Calculated properties

[BLYP] orthorhombic BaSrHfS4 (#65), +0.5% biaxial strain parallel to (001): calculated direct band gap = 0.711 eV
[r2SCAN+D4] monoclinic C3H3BrN2O3 (#11): calculated direct band gap = 3.320 eV
[HSE06] orthorhombic dicopper tin trisulfide (#44), P = 12 GPa: calculated direct band gap = 0.873 eV
[vdW-DF2] BaSn2Te3 (P-3m1), +2.4% uniaxial strain along [0001], other dimensions held: calculated direct band gap = 0.853 eV
[HSE06] Bi2ScO4F (C2/m): calculated direct band gap = 4.006 eV
[DD-r2SCANH] Zn2SSe (P3m1), at 2 GPa: calculated direct band gap = 3.161 eV
[r²SCAN] antifluorite sodium monosulfide (#225): calculated direct band gap = 3.120 eV
[HISS] rhombohedral C3H12AlN (#160), P = 2 GPa: calculated direct band gap = 7.438 eV
[PBEsol] GaAlAs2 (P3m1): calculated direct band gap = 0.698 eV
[HSE06] Gd2S3-type scandium sesquioxide (#62): calculated direct band gap = 4.042 eV, relative energy E_rel (reference: Pbca structure) = 117.9 meV per atom; vs experiment: Sc2O3 (Ia-3): band gap = 6.0 eV (approximate)
[sX-LDA] tetragonal Fe4TiSi3 (#123): calculated direct band gap = 0.626 eV
[r2SCANh] rhombohedral NaMgBi (#166): calculated direct band gap = 1.107 eV
[HSEsol] rhombohedral NaBi2TaO6 (#146), +3% (10-10) biaxial strain, out-of-plane dimension fixed: calculated direct band gap = 4.319 eV
[LDA] cubic TiAuAl (#216): calculated direct band gap = 0.717 eV
[HSE06] monoclinic PNO (#9), +1.5% biaxial strain parallel to (001): calculated direct band gap = 7.186 eV
[PBE0-1/3] SnGe2SiO8 (P-4): calculated direct band gap = 6.715 eV, median energy of optical transitions = 13.54 eV